W4B3 in C2/m, (110) surface, 11.8 Å film / MS0 / theoretical band gap Eg 0.00 eV
FNa2O2Ti in C2/m, monoclinic / r2SCAN+U / theoretical band gap Eg 1.54 eV
Cs3W2NCl10 in I4/mmm / HSE / theoretical band gap Eg 1.16 eV
SO3 in P21/c, +3% biaxial strain in the (001) plane, other dimensions held / HSE06+D3(BJ) / theoretical band gap Eg 7.38 eV
Ag2Cl4Mn in I-4, tetragonal / HSE / theoretical band gap Eg 3.63 eV
CsPmCdTe3 in Cmcm / HSE (remark: 4f levels left out) / theoretical band gap Eg 2.15 eV
CdClCs2I3 in Immm, orthorhombic / HSE / theoretical band gap Eg 2.83 eV
Ca3Al5 in Cmcm / r²SCAN / theoretical band gap Eg 0.00 eV
SiS2 in P21/c / TPSSh / theoretical band gap Eg 3.92 eV
Rh5In7 in I4mm / r²SCAN / theoretical band gap Eg 0.00 eV
NaLiZnTe2 in P3m1 / GGA-PBEsol / theoretical band gap Eg 0.87 eV
Pd2AuSn in Fm-3m / vdW-DF3-opt2 / theoretical band gap Eg 0.00 eV
ClLaPt in R-3m, rhombohedral / HSE / theoretical band gap Eg 1.41 eV
SrW0.5Mo0.5O4 in I41/a, random alloy / HSE / theoretical band gap Eg 5.39 eV
HfNp3Rb4S8 in R-3m, rhombohedral / HSE / theoretical band gap Eg 0.00 eV
Al3NbV2 in C2/m, monoclinic / r²SCAN / theoretical band gap Eg 0.00 eV
CsNaS in P-6m2, hexagonal / HSE / theoretical band gap Eg 2.86 eV
Al5N6Sc in P3m1, trigonal, +3% biaxial strain in the (0001) plane, other dimensions held / r2SCANh / theoretical band gap Eg 4.08 eV
C10H15N3S8 in P1 / HSE06+D3 / theoretical band gap Eg 2.57 eV
Fe7Mn in I4/mmm, tetragonal, +3.6% shear strain between [100] and [001] / PBEsol+DMFT / theoretical band gap Eg 0.00 eV
CdHg4MgSe2Te4 in C2, monoclinic / GW (G0W0 from PBEsol) / theoretical band gap Eg 2.06 eV
HfZrTi2Si4 in Pm / HISS+SOC / theoretical band gap Eg 0.00 eV
N2STi2 in I4/mmm, tetragonal / PBEsol+DMFT / theoretical band gap Eg 1.04 eV
As2Ge2Sr in P4_2mc, tetragonal / HSE / theoretical band gap Eg 0.51 eV
Ca2Se3Sn in P-3m1, trigonal / TASK / theoretical band gap Eg 2.39 eV
Fe3Ni12Pd in P4/mmm, tetragonal, +4.5% shear strain between [001] and [110] / BEEF-vdW / theoretical band gap Eg 0.00 eV
Hf4InSnB2 in P-6m2 / r²SCAN / theoretical band gap Eg 0.00 eV
MgMo3S4 in P1, triclinic / r²SCAN / theoretical band gap Eg 1.41 eV
Ca3MnN3 in C2/m / HSE / theoretical band gap Eg 0.17 eV
GeSi in P3m1, trigonal, +4.5% biaxial strain in the (0001) plane, other dimensions held / M05-2X / theoretical band gap Eg 2.09 eV [lab value: Si0.5Ge0.5 (alloy, amorphous): optical gap 1.45 eV (film, hydrogenated a-Si,Ge:H, about 50 at.% Ge, glow discharge, Tauc plot)]
Rb2ZnGeTe4 in I-42m / HSE06+D3 / theoretical band gap Eg 1.12 eV
F6TlV in R-3m, rhombohedral / GW (G0W0 from r2SCAN) / theoretical band gap Eg 6.24 eV